Calculated properties

At the r2SCAN+U+rVV10 level, Ni(BF4)2 (C2/c) shows a shear modulus of 9.8 GPa, an elastic modulus (E) of 24.0 GPa, a Poisson ratio of 0.22, a ρ_calc of 3.03 g/cm^3, a hydrostatic bulk modulus of 11.2 GPa and a universal anisotropy index A^U of 2.9.